Computed values

ordered Ta0.5Nb0.5O2 [P-42_1m, no. 113] by PET-OMat-S (machine-learned potential) => unit cell volume 145.4 Å³, number of atoms in the cell 12, volume per atom 12.12 Å³
CsLiF2 [C2/c] by PBE => unit cell volume 599.7 Å³, number of formula units Z 8
CdSiN2 [R3m, no. 160] by PBEsol => unit cell volume (hexagonal axes) 145.6 Å³, number of formula units Z 3, volume per atom 12.13 Å³
Ba3La2Cu4O10 [I4mm] by r²SCAN => unit cell volume 562.0 Å³, number of formula units Z 2
In2GaSb3 [P3m1, no. 156] by PET-OMat-S (machine-learned potential) => unit cell volume 206.5 Å³, number of formula units Z 1
ordered HgS0.25Te0.75 [Pmm2, no. 25] by r²SCAN => unit cell volume 264.2 Å³, number of atoms in the cell 8
CaSr3Pd [Fmm2, no. 42] by LDA => unit cell volume 757.2 Å³, number of atoms in the cell 20
LiInSnTe4 [I-4] by r²SCAN+rVV10 => unit cell volume 479.2 Å³, number of atoms in the cell 14